monoclinic ordered Sn0.5Ge0.5S0.5Te0.5 (#6), sheet, 2 ML
functional: r2SCAN meta-GGA
remark: doubtful
surface electron affinity: 4.7 eV

trigonal Ba-In-Bi compound BaInBi (#156)
functional: HSE06 hybrid DFT
calculated band gap: 0.6 eV

monoclinic C6H4Br2S (#14)
functional: r2SCAN+rVV10
average atomic basin volume of carbon from Bader analysis: 10.9 Å3
average atomic basin volume of hydrogen from Bader analysis: 6.4 Å3
average atomic basin volume of sulfur from Bader analysis: 23.7 Å3
average atomic basin volume of bromine from Bader analysis: 33.2 Å3

AgCd2AlS4 (I-42m)
functional: HSE06 hybrid DFT
V/N: 23 Å³/atom

monoclinic BiGeF7 (#4)
functional: r2SCAN meta-GGA
remark: signs depend on the cell's orientation
piezoelectric charge constant (d34): -4.0 pC/N
piezoelectric charge constant (d36): -2.6 pC/N

orthorhombic strontium gallium sulfide (SrGa2S4) (#66)
functional: r2SCAN meta-GGA
bulk modulus: 39 GPa

trigonal Ni-Au-Sn compound NiAuSn2 (#164)
functional: r2SCAN meta-GGA
ρ × λ (worst axis): 15.7 ×10⁻¹⁶ Ω m²

tetragonal CaMgSF2 (#99)
functional: DFT (PBEsol)
calculated band gap: 3.4 eV